Calculated properties

Mg6CuLiO8 (space group Fm-3m) | r2SCAN+U | net magnetic moment 0.00 μB per formula unit
H4MnO2F2 (space group C2/m) | MS-PBEl (remark: other calculations of this phase find no net moment) | net magnetic moment 5.00 μB per formula unit
ZnAl2Se2S2 (space group C2) | DFT-HSE06 | net magnetic moment 0.00 μB per formula unit
AuHoS2 (space group P3m1) | r2SCAN+rVV10 (remark: 4f moments left out) | net magnetic moment 0.00 μB per formula unit
Ag3Mg2La3LiAs6 (space group P1) | DFT-r2SCAN | net magnetic moment 0.00 μB per formula unit
HfScP2 (space group I41/amd) | r2SCAN+rVV10 | net magnetic moment 0.00 μB per formula unit
PdMnAs (space group P-62m) | LAK (remark: other calculations of this phase find no net moment) | net magnetic moment 4.07 μB per formula unit
SnHg2F6 (space group I4/mmm) | DFT-r2SCAN | net magnetic moment 0.00 μB per formula unit
L12 CoNi3 (space group Pm-3m) | r2SCAN+rVV10 (remark: doubtful: the cells may be in different spin or electronic states, so their differences needn't come from the stated change) | net magnetic moment 4.13 μB per formula unit
MnSc2O (space group R3m) | DFT (LDA) (remark: another spin order may be lower) | net magnetic moment 2.76 μB per formula unit
Co4Si3 (space group R3c) | DFT-r2SCAN | net magnetic moment 0.99 μB per formula unit
Al2MgTe4 (space group I-42m) | HSEsol | net magnetic moment 0.00 μB per formula unit
CsSnSbTe3 (space group P21/m) | r2SCAN+rVV10 | net magnetic moment 0.00 μB per formula unit
NbSnGaO6 (space group I-4) | DFT-r2SCAN | net magnetic moment 0.00 μB per formula unit
V2CuSe4 (space group Fd-3m) | HSE03 (remark: not the ground state) | net magnetic moment 3.13 μB per formula unit
WCu2O4 (space group I41/a) | DFT-r2SCAN | net magnetic moment 0.00 μB per formula unit
La2Ca5O6 (space group R-3m) | r2SCAN0 (remark: the magnetic order is undecided) | net magnetic moment 2.00 μB per formula unit
KAlSeS (space group I212121) | DFT-PBE | net magnetic moment 0.00 μB per formula unit
NH4Mo3S6·NH3 (space group Pm) | r2SCAN+rVV10 (remark: the magnetic order is undecided) | net magnetic moment 0.00 μB per formula unit
GdZn6Sn5Sb2As9S (space group P1) | r2SCANh | net magnetic moment 7.00 μB per formula unit
Ni2Pd9S (space group P4/mmm) | DFT-r2SCAN (remark: doubtful; another spin order may be lower) | net magnetic moment 4.96 μB per formula unit
C38-type AlMnGe | DFT (LDA) | net magnetic moment 2.01 μB per formula unit
Ir2Mg (space group P63/mmc) | DFT-PBE | net magnetic moment 0.00 μB per formula unit
CrC (space group Fm-3m) | DFT-PBEsol (remark: other calculations of this phase find no net moment) | net magnetic moment 0.80 μB per formula unit